DFT results

r²SCAN+rVV10 gives zinc-blende BeTe(110)/tetragonal AlInP2(112) [zincblende (110)] a work of interfacial separation of 1.57 J m-2, a shortest distance across the interface of 2.14 Å and an interface dipole of 0.00654 eV. r²SCAN+rVV10 gives P41212 Ti5Si4(001) on I4/mcm W5Si3(100) a work of interfacial separation of 3.55 J m-2, a shortest distance across the interface of 2.38 Å and a Φ(Ti5Si4) − Φ(W5Si3) of -0.73 eV. r²SCAN+rVV10 gives Fm-3m Rh(111) on I4/mmm MoSi2(001) a work of interfacial separation of 5.12 J m-2, a shortest distance across the interface of 2.27 Å and a Φ(Rh) − Φ(MoSi2) of 0.636 eV. r²SCAN+rVV10 gives tetragonal Ni2B(110)/C15 PrMg2(111) a work of interfacial separation of 3.62 J m-2, a shortest distance across the interface of 2.52 Å and a Φ(Ni2B) − Φ(PrMg2) of 1.56 eV.